- GeH/WSe2 heterobilayer: r2SCAN+rVV10 with HSE06 band edges (remark: this method failed a lab check: barrier for holes) valence band offset Ev(WSe2) − Ev(GeH) -0.124 eV
- YPd4Au5 [C2/m]: DFT-r2SCAN N_4d(EF) of Y in states/(eV·Y atom) 0.36, N_4d(EF) of Pd in states/(eV·Pd atom) 0.24, N_5d(EF) of Au in states/(eV·Au atom) 0.081
- BaIn6Ge2 [P4/mmm]: DFT-r2SCAN mean imaginary part of the interband dielectric function from 800 to 2500 nm 67
- Mg0.0625Zn0.9375Se/AlP interface, pseudomorphic on GaAs0.4125P0.5875(110): HSE06 + spin-orbit coupling valence band offset Ev(Zn0.9375Mg0.0625Se) − Ev(AlP) 0.0462 eV, calculated band gap of Mg0.0625Zn0.9375Se 2.37 eV, calculated band gap of AlP 2.19 eV
- Fe2RhBO6 [P21/c]: r2SCAN+U free energy of adsorption ΔG_ads of OH 0.65 eV, overpotential for the oxygen evolution reaction (OER) 0.29 V, free energy change from *OH to *O 1.31 eV
- MnCo2In4 [P4/mmm]: DFT-r2SCAN incompressibility 83 GPa
- Ti2AlN(0001)/4H SiC(0001)A stack, fit 2: r2SCAN+rVV10 shortest nearest-neighbor distance across the interface 2.19 Å
- SrPt3Si2 [P6/mmm]: PET-OMAD-S (machine-learned potential) C44 48.44 GPa, Voigt-Reuss-Hill Poisson ratio ν_VRH 0.331
- La3BeAlS7 [P63], T = 300 K: DFT-r2SCAN frequency ω at which the normalized cumulative κL of 100 nm grains reaches 50% 44 1/cm, frequency ω at which the normalized cumulative κL of 100 nm grains reaches 90% 210 1/cm
- C36H36Fe2O2S2Sn [P1]: DFT-HSE06 calculated band gap Eg 4.37 eV
- P4/mcc NbTe4(100) on P-4m2 CdZnTe2(100) [zincblende (110)]: r2SCAN+rVV10 (remark: this method failed a lab check: work of separation) work of interfacial separation 0.36 J/m^2
- La2Zn6Ge3 [P-62m], (0001) face, La2Zn3 termination above Zn3Ge3: DFT-r2SCAN electron work function 3.30 eV